Crystal; Symmetry; Functional; Unit cell volume [Å³]; Number of formula units Z; Volume per atom [Å³]
wolframite InTaO4; P2/c; r²SCAN; 145.9; 2; 12.16